Simulation summary

formula	symmetry	case	theory	remark	result
Ti4CN3	Pm-3m, No. 221	-	r²SCAN	-	vibrational free energy at 50 K 76 meV/atom; vibrational free energy at 100 K 76 meV/atom; vibrational free energy at 200 K 70 meV/atom; vibrational free energy at 298 K 59 meV/atom; vibrational free energy at 600 K -10 meV/atom; vibrational free energy at 1000 K -157 meV/atom
In2AlAs3	P-3m1, No. 164	-	PBEsol	-	Hill shear modulus 26.41 GPa; aggregate Young's modulus Y (VRH) 71.03 GPa; C11 111.5 GPa; C12 53.64 GPa; C13 65.11 GPa; C33 96.46 GPa
W2PdPt8	C2/m	-	r²SCAN	-	C_abs/V of a small sphere in water (400–700 nm) 10 μm²/μm³; C_abs/V of a small sphere in water (700–1350 nm) 2.7 μm²/μm³
Fd-3m Si(100) on Fddd RuAl2(001)	-	-	r2SCAN+rVV10 with HSE06 band edges	-	band offset VBM(Si) − VBM(RuAl2) -0.736 eV; band offset CBM(Si) − CBM(RuAl2) -0.214 eV
Th5Si6	Cmmm, No. 65	-	PBEsol	-	density 8.89 g/cm^3; energy above the convex hull of competing phases 4 meV/atom; Fermi-level density of states 0.67 per eV per atom
Cu3Sn	P63/mmc, No. 194	+1.5% shear strain between [1-100] and [11-20]	r2SCAN+rVV10	-	strain energy 0.153 meV/atom; tangential stress 0.301 GPa
CoCu5	P2/m	-	r²SCAN	-	average volume per atom 11.5 Å³ per atom
NOCl	Pnma, No. 62	-	r2SCANh	-	theoretical lowest direct bandgap 2.814 eV
Zr3Ni	Cmcm, No. 63	-	r²SCAN	-	ε′(633 nm) -3.0; dielectric loss factor ε″ at 633 nm wavelength 24
FePtCu2	I-4m2, No. 119	-	PBEsol	-	formation energy per atom -0.06 eV/atom
SnGeSi	P-3m1, No. 164	+3% biaxial strain in the (0001) plane	r²SCAN	-	strain along the (0001) plane normal -1.112 %
LaRh2B2	Fddd, No. 70	-	r²SCAN	-	mean La Bader volume 20.5 Å^3; mean Rh Bader volume 17.6 Å^3; mean B Bader volume 9.8 Å^3
Ce2Ni3CuSi4	P-4m2, No. 115	-	r²SCAN	-	g(EF) 0.60 per eV per atom
Zn3BeSe4	P-43m, No. 215	Li replacing Zn (Li_Zn)	r2SCAN with HSE06 band edges	further charges may be stable	no. of unpaired electrons for defect charge 0 1; no. of unpaired electrons for defect charge -1 0.00
Mg3Pd2PtZn3	P-62m	-	r²SCAN	-	worst-axis resistivity scaling figure of merit ρ0 × λ 12.3 ×10⁻¹⁶ Ω m²
MgMo3S4	P-1, No. 2	-	r2SCAN+rVV10	-	density 5.22 g/cm^3; energy above the convex hull of competing phases -9 meV/atom; crystal binding energy relative to isolated atoms 5.01 eV/atom